{"formula": "Ba2Mg(BO3)2", "sg": "R-3m", "xc": "r2SCAN", "Pugh's ratio B/G": 3.58, "speed of longitudinal sound waves [km/s]": 5.18, "shear-wave speed c_s [km/s]": 2.34, "average speed of sound [km/s]": 2.64, "θ_D [K]": 339, "minimum lattice thermal conductivity κ_min [W/m-K]": 1.0}
{"formula": "Ba2ErSbO6", "sg": "Fm-3m", "xc": "r2SCAN", "Pugh's ratio B/G": 1.62, "speed of longitudinal sound waves [km/s]": 6.06, "shear-wave speed c_s [km/s]": 3.52, "average speed of sound [km/s]": 3.91, "θ_D [K]": 474, "minimum lattice thermal conductivity κ_min [W/m-K]": 1.2}